DFT results

Compound, Space group, Theory, Result
Ge2O8SiSn, "P-1, triclinic", CHGNet 0.3.0 (machine-learned potential), unit cell volume (12 atoms) 119.1 Å³; volume per atom 9.928 Å³
Ag2Br4Cd, "Fmm2, orthorhombic", HSE06, unit cell volume (28 atoms) 956.8 Å³; volume per atom 34.17 Å³
Nb2CoAl3, Cmmm, PBEsol, unit cell volume (12 atoms) 178.6 Å³
BaHo2CuO5, Pnma, r2SCAN+D3, unit cell volume (36 atoms) 479.2 Å³
AgCs5S2, "Imm2, orthorhombic", PBE, unit cell volume (16 atoms) 875.7 Å³; volume per atom 54.73 Å³
CuFe2Ni2Ru, "C2, monoclinic", PBEsol, unit cell volume (Z = 2) 134.6 Å³; volume per atom 11.22 Å³
CaCr3O14P4, "P21/c, monoclinic", r2SCAN+U, unit cell volume (44 atoms) 533.3 Å³; volume per atom 12.12 Å³
Al2NP, "P3m1, trigonal", PBE, unit cell volume 61.07 Å³; number of atoms in the cell 4
Se6Sn2TaTl3, "C2/m, monoclinic", r2SCAN+rVV10, unit cell volume 653.0 Å³; number of formula units Z 2
GeS8V4, "F-43m, cubic", r2SCAN, unit cell volume (52 atoms) 939.6 Å³
C2MoTa, "P-3m1, trigonal", PBEsol, unit cell volume 43.50 Å³; number of formula units Z 1; volume per atom 10.88 Å³
C15 yttrium dialuminide, -, r2SCAN, unit cell volume 483.9 Å³; number of formula units Z 8
InB4N5, R3m, PBEsol, unit cell volume (hexagonal axes) 225.6 Å³; number of atoms in the cell 30; volume per atom 7.521 Å³
CFeY2Zn, "P4/mmm, tetragonal", optB86b-vdW, unit cell volume (Z = 1) 88.46 Å³
kotoite (B2Mg3O6), -, PBEsol, unit cell volume (Z = 2) 204.0 Å³
O2RbSb, "C2/c, monoclinic", r2SCAN+rVV10, unit cell volume (Z = 4) 322.9 Å³; volume per atom 20.18 Å³